Computed values

monoclinic ordered GeS0.5Te0.5 (space group Cm) | MACE-MPA-0 (machine-learned potential) | unit cell volume 198.5 Å³ | number of atoms in the cell 8
AuAgSb (space group F-43m) | PET-MAD-S 1.6 (machine-learned potential) | conventional cell volume 270.0 Å³ | number of atoms in the cell 12
Ta4Nb3 (space group I4/mmm) | GGA-PBEsol | unit cell volume 246.3 Å³ | number of atoms in the cell 14
monoclinic Y6ScAlN8 (space group P2/m) | PET-MAD-S 1.6 (machine-learned potential) | unit cell volume 216.4 Å³ | number of atoms in the cell 16 | volume per atom 13.52 Å³